* ZnSiPBi [I212121]: HSE06 unit cell volume 386.9 Å³, number of formula units Z 4
* As5 Ga3 In4 Sb2 [R3m, #160]: r2SCAN unit cell volume (hexagonal axes) 1167 Å³, number of atoms in the cell 42, volume per atom 27.79 Å³
* Cl6 Hg1 Rb1 Tl1 [P312, #149]: HSE06 unit cell volume (9 atoms) 299.8 Å³
* Re2 Se1 Te3 [P-1, #2]: rVV10 unit cell volume 306.9 Å³, number of formula units Z 2
* As1 Ga2 P1 [F-43m, #216]: PBE unit cell volume 1437 Å³, number of formula units Z 16
* Heusler Co2FeGe [Fm-3m]: MACE-MPA-0 (machine-learned potential) unit cell volume (16 atoms) 188.5 Å³, volume per atom 11.78 Å³
* Ag1 Pd5 Zn4 [P4/mmm, #123]: r2SCAN+rVV10 unit cell volume (Z = 1) 141.4 Å³
* Ba1 H1 Se2 Y1 [P4/mmm, #123]: PET-MAD-S 1.6+D3(BJ) (machine-learned potential) unit cell volume (5 atoms) 130.6 Å³
* B2AsSb [R3m]: SG4 unit cell volume (hexagonal axes, Z = 3) 187.7 Å³
* C1 Mo1 W1 [R3m, #160]: SevenNet-l3i5 (machine-learned potential) unit cell volume (hexagonal axes) 114.9 Å³, number of atoms in the cell 9
* Ge1 Mn1 Ti6 [F4_132, #210]: r2SCAN unit cell volume (64 atoms) 1029 Å³
* B2 Ga1 In1 N4 [P3m1, #156]: LDA unit cell volume 73.32 Å³, number of formula units Z 1, volume per atom 9.165 Å³
* Ge1 P1 Sc4 Se2 [P2/m, #10]: r2SCAN unit cell volume (8 atoms) 161.8 Å³
* Ca1 Ga1 La1 Pd1 [F-43m, #216]: HSEsol unit cell volume 382.1 Å³, number of atoms in the cell 16, volume per atom 23.88 Å³
* Sr2Ca2SbBiSe [I4mm]: PET-MAD-S 1.6 (machine-learned potential) unit cell volume (Z = 2) 496.1 Å³
* ordered PdGe0.5Si0.5 [Pmn2_1, #31]: PBE unit cell volume (8 atoms) 126.5 Å³